Simulation summary

Compound; Space group; System; Method; Calculated band gap [eV]
Ce6TiSi2S14; P3; -; HSE06; 1.11
Zn(NH3)CO3; Pna21; -; HSE06; 5.80
BaCdO2; Pnma; -; HSE06; 2.26
Ba8PdAu2N; Cmmm; -; r2SCAN; 0.00
Sc2InGaN4; P2/m; -; HSE06; 2.79
Fr3CaMn2F9; P-3m1; -; HSE06; 5.94
CdAlSiN3; P21; -1.5% biaxial strain in the (100) plane; MGGAC; 2.84
SrFeSiO4; P1; -; r2SCAN+U; 2.78
Ba2SrCaP2O; Immm; -; HSE06; 1.13
Pd6Au3Ga; P21/m; -; HSE06; 0.00
TlCoUS3; Cmcm; -; HSE06; 1.76
Mg2ZnAs2; P3m1; under biaxial strain of -1.5% in the (0001) plane; mTASK; 1.88
AcHgO6I; P312; under biaxial strain of -3% in the (0001) plane; DD-PBE0+SOC; 4.09
BaCaMoF7; P21/c; -; HSE06; 4.47
CuVO3F; P-1; -; r2SCAN+U; 2.17
AgPb5Cl12; C2/m; -; r2SCAN+rVV10; 0.66
K2Zn5As4; Cmcm; -; HSE06; 1.08
Y3PtSi3; Imm2; -; r2SCAN; 0.00
Pd3Al2GaO6; C2/m; -; HSE06; 0.00
Mg3Pd7P4; C2/m; -; r2SCAN; 0.00
Co2MnN3; Imm2; -; r2SCAN; 0.00
RhSeI; P21/m; sheet, 1 layer; LDA; 0.93
CaSc4Ga5; P4/mmm; -; HSE03; 0.00
Zr2Ti2PdPt3Si4; Fmm2; -; r2SCAN+D3(BJ); 1.17